Simulation summary

Q: What does r2SCAN+rVV10 give for CdPoI in C2/m?
A: The closest Cd–I contact distance is 2.85 Å and the closest Cd–Po contact distance is 2.89 Å.

Q: What does r2SCAN+U give for NiAg3F6 in P21/c?
A: The closest Ni–F contact distance is 1.96 Å and the closest Ag–F contact distance is 2.12 Å.

Q: What does r2SCAN+rVV10 give for Na2Li3TlBr6 in C2/m?
A: The closest Li–Br contact distance is 2.65 Å, the closest Na–Br contact distance is 2.95 Å and the closest Tl–Br contact distance is 3.15 Å.

Task: estimate the r2SCAN result for Sn3Cu2 in P63/mmc.
Answer: shortest Cu–Cu bond length 2.52 Å and closest Cu–Sn contact distance 2.70 Å

Task: estimate the r2SCAN result for CuAu2ZnAl in P21/m.
Answer: closest Cu–Zn contact distance 2.53 Å, closest Cu–Al contact distance 2.57 Å and closest Au–Al contact distance 2.60 Å

Q: What does r2SCAN give for Zn2Au4Ca3 in C2/m?
A: The closest Au–Zn contact distance is 2.57 Å and the closest Ca–Au contact distance is 3.04 Å.

Task: estimate the r2SCAN result for ScNb2B6 in P6/mmm.
Answer: shortest B–B bond length 1.79 Å, closest Nb–B contact distance 2.46 Å and closest Sc–B contact distance 2.46 Å

Task: estimate the r2SCAN result for Y3Rh4Ge4 in Immm.
Answer: closest Rh–Ge contact distance 2.42 Å and closest Y–Ge contact distance 3.09 Å

Q: What does r2SCAN+rVV10 give for C5H8N2S in Cmcm?
A: The closest C–H contact distance is 1.08 Å, the closest C–N contact distance is 1.36 Å and the closest C–S contact distance is 1.68 Å.

Q: What does r2SCAN give for Ag7Te in Fm-3m?
A: The shortest Ag–Ag bond length is 2.98 Å and the closest Ag–Te contact distance is 2.98 Å.

Q: What does r2SCAN give for Cu2Pd8Sc in C2/m?
A: The closest Pd–Cu contact distance is 2.63 Å and the closest Sc–Pd contact distance is 2.72 Å.

Task: estimate the r2SCAN result for Ga9Au2La3 in Immm.
Answer: shortest Ga–Ga bond length 2.59 Å, closest Au–Ga contact distance 2.63 Å and closest La–Ga contact distance 3.18 Å